DFT results

1. C$_4$H$_{16}$Fe$_3$N$_4$Se$_4$ (space group C2/c): r²SCAN+rVV10 electron mass (at 2° from c) 5.9 m_e, electron mass (along b) 25 m_e, electron mass (at 2° from the normal to the bc plane) 36 m_e
2. DyAgSe$_2$ (space group P2$_1$2$_1$2$_1$): r2SCAN meta-GGA electron mass (along a) 0.42 m_e, electron mass (along b) 1.4 m_e, electron mass (along c) 2.7 m_e